Formula & Space group & System & measured & Method & Remark & Result \\
\hline
Cs$_{2}$TeS$_{2}$ & #36 & - & - & r²SCAN+rVV10 & - & cell volume per atom 35.6 Å³ per atom \\
zinc-blende GaP & #216 & vacant phosphorus site & - & HSE06 hybrid DFT & v_P can rearrange into a lower defect & magnetic moment (q = +3) 0 μ_B; magnetic moment (q = +1) 0 μ_B; magnetic moment (q = -1) 0 μ_B \\
a-Nb$_{0.32}$Ba$_{0.09}$Te$_{0.59}$O$_{2.07}$ & - & - & - & r²SCAN with HSE06's shift & a learned potential made the glass & theoretical Tauc-plot optical bandgap 3.632 eV; refractive index at 633 nm 2.124 \\
antiperovskite Sr$_{3}$GeO & #62 & - & - & r²SCAN + SOC & The undoped crystal's own electrons and holes change the coefficient by 10 μV/K or more up to 10¹⁸ per cm³ at 600 K and up to 10¹⁹ at 900 K, and the second set's often at heavier doping and lower temperature too. Those values hang on the gap, and on giving electrons and holes the same relaxation time. r2SCAN usually makes a gap too narrow. HSE06 gives these bands a gap of 0.70 eV & ratio of a-axis electrical conductivity to relaxation time at 600 K without doping 0.018 ×10¹⁸ per Ω m s; ratio of a-axis electrical conductivity to relaxation time at 900 K without doping 0.21 ×10¹⁸ per Ω m s; σ$_{bb}$/τ at zero doping and T = 300 K 4.8e-05 ×10¹⁸ per Ω m s; σ$_{bb}$/τ at zero doping and T = 600 K 0.023 ×10¹⁸ per Ω m s; σ$_{bb}$/τ at zero doping and T = 900 K 0.25 ×10¹⁸ per Ω m s \\
Rh3PtAl4 & Pmmm & at 6 GPa & - & DFT (PBEsol) & - & cell volume per atom 13.1 Å³ per atom \\
Ni2TmB2C & I4/mmm & - & Ni2TmB2C (phase not stated): Debye temperature 320 K (1.5 to 400 K, calorimetric, specific heat) & revPBE & - & longitudinal sound speed 5.84 km s⁻¹; transverse sound speed c$_{T}$ 3.00 km s⁻¹; T$_{Debye}$ 446 K \\
ZrAgSn & F-43m & - & - & HSE06 hybrid DFT & without LO-TO splitting & highest optical phonon frequency at Γ 180 cm-1 \\
Ho(SeO$_{3}$)Cl & #62 & temp. 600 K & - & r2SCAN meta-GGA & - & median velocity of phonons carrying heat along the best-conducting direction 2.3 km s⁻¹; median lifetime of phonons carrying heat along the best-conducting direction 2.6 ps \\